Computed values

Y2Pt4CuSb3 in P-4m2 by r²SCAN => interband ε2 (3 eV) 12, interband ε2 (5 eV) 7.4
Ba2CaGa2 in R-3m by r²SCAN => interband ε2 (0.5 eV) 24, interband ε2 (0.75 eV) 19, interband ε2 (1 eV) 18, interband ε2 (1.25 eV) 19, interband ε2 (1.5 eV) 22, interband ε2 (2 eV) 14
BaNi2Sb2 in C2/m by r²SCAN => interband ε2 (3 eV) 8.0, interband ε2 (5 eV) 6.9
BaAu2BiSb in P4/nmm by r2SCAN+rVV10 => interband ε2 (3 eV) 14, interband ε2 (5 eV) 7.5
Ca4In3Ga in P4/mmm by r²SCAN => interband ε2 (3 eV) 8.4, interband ε2 (5 eV) 5.1
Y4SbTe3 in Pm-3m by r2SCAN+rVV10 => interband ε2 (0.5 eV) 9.5, interband ε2 (0.75 eV) 2.2, interband ε2 (1 eV) 1.6, interband ε2 (1.25 eV) 1.4, interband ε2 (1.5 eV) 1.9, interband ε2 (2 eV) 3.3
Ba3Si2N2 in P21/m by r2SCAN+rVV10 => interband ε2 (3 eV) 6.8, interband ε2 (5 eV) 5.6
Ca2IrCu3 in R-3m by r²SCAN => interband ε2 (3 eV) 9.2, interband ε2 (5 eV) 6.5